Calculated properties

At the r2SCAN level, BaSi(PO4)2 (space group C2/m) (at 600 K) shows a median group velocity of heat-carrying phonons along the direction of highest thermal conductivity of 3.0 km s⁻¹ and a κ-weighted median phonon lifetime for transport along the most conductive direction of 0.60 ps.